[r2SCAN meta-GGA] cubic Pd2AgSb in Fm-3m (remark: metallic, and in good metals electrons carry most of the heat): Pugh ratio (K/G) = 5.21, longitudinal sound velocity = 3.88 km/s, S-wave velocity V_S = 1.52 km/s, average speed of sound = 1.72 km/s, θ_D = 199 K, κ_min = 0.58 W/(m·K)
[HSE06 + spin-orbit coupling] monoclinic Sr2CaAl2As4 in C2/m, holes in the valence band: S (300 K, doping 1e+18 cm⁻³) = 500 μV/K, S (300 K, doping 1e+19 cm⁻³) = 305 μV/K, S (300 K, doping 1e+20 cm⁻³) = 136 μV/K, S (300 K, doping 1e+21 cm⁻³) = 35 μV/K